intermetallic MgAu₆Zn₂ (space group P3̄m1, no. 164) was studied in r²SCAN, where its real part of the relative permittivity at 633 nm equals -18 and its absorptive part ε2 of the complex permittivity for 633 nm light equals 6.7.

intermetallic CrAgAl₂ (space group P4/mmm, no. 123) was studied in r²SCAN, where its real part of the relative permittivity at 633 nm equals 5.7 and its absorptive part ε2 of the complex permittivity for 633 nm light equals 19.

DyPd2Si2 (space group I4/mmm) was studied in r²SCAN, where its real part of the relative permittivity at 633 nm equals -5.6 and its absorptive part ε2 of the complex permittivity for 633 nm light equals 12.

intermetallic Mg₂CuGa₂ (space group C2/m, no. 12) was studied in r²SCAN, where its real part of the relative permittivity at 633 nm equals -7.7 and its absorptive part ε2 of the complex permittivity for 633 nm light equals 19.

Within r²SCAN, intermetallic LaAgZn (space group Pnma, no. 62) is found to have a real part of the relative permittivity at 633 nm of -11 and an absorptive part ε2 of the complex permittivity for 633 nm light of 13.

intermetallic Y₂PdAu₈ (space group Immm, no. 71) was studied in r²SCAN, where its real part of the relative permittivity at 633 nm equals -0.20 and its absorptive part ε2 of the complex permittivity for 633 nm light equals 17.

intermetallic MgAg₄Au (space group C2/m, no. 12) was studied in r²SCAN, where its real part of the relative permittivity at 633 nm equals -17 and its absorptive part ε2 of the complex permittivity for 633 nm light equals 3.6.

intermetallic V₃Co₃Pt₂ (space group Pmmm, no. 47) was studied in r²SCAN, where its real part of the relative permittivity at 633 nm equals 4.9 and its absorptive part ε2 of the complex permittivity for 633 nm light equals 34.

silver nickel fluoride (AgNiF₄) (space group Cmmm, no. 65) was studied in r2SCAN+U, where its real part of the relative permittivity at 633 nm equals 2.1 and its absorptive part ε2 of the complex permittivity for 633 nm light equals 1.7.

intermetallic Ta₃Ru₂Pt (space group Pmma, no. 51) was studied in r²SCAN, where its real part of the relative permittivity at 633 nm equals 4.8 and its absorptive part ε2 of the complex permittivity for 633 nm light equals 26.

Within r²SCAN, intermetallic Th₃Ni₅ (space group P6̄2m, no. 189) is found to have a real part of the relative permittivity at 633 nm of 5.1 and an absorptive part ε2 of the complex permittivity for 633 nm light of 22.

Ti₁₀BSb₆ (space group P3̄1m, no. 162) was studied in r²SCAN, where its real part of the relative permittivity at 633 nm equals 3.6 and its absorptive part ε2 of the complex permittivity for 633 nm light equals 18.

intermetallic Y₁₁Zn₄Al₉ (space group Cmmm, no. 65) was studied in r²SCAN, where its real part of the relative permittivity at 633 nm equals 0.58 and its absorptive part ε2 of the complex permittivity for 633 nm light equals 24.

Within r²SCAN, intermetallic V₂Ni₉Cu (space group P4/mmm, no. 123) is found to have a real part of the relative permittivity at 633 nm of -11 and an absorptive part ε2 of the complex permittivity for 633 nm light of 46.

Within r²SCAN, Na2HgPb (space group Cmcm) is found to have a real part of the relative permittivity at 633 nm of -10 and an absorptive part ε2 of the complex permittivity for 633 nm light of 21.

Within r²SCAN, intermetallic La₈Ag₂Zn (space group C2/m, no. 12) is found to have a real part of the relative permittivity at 633 nm of -13 and an absorptive part ε2 of the complex permittivity for 633 nm light of 22.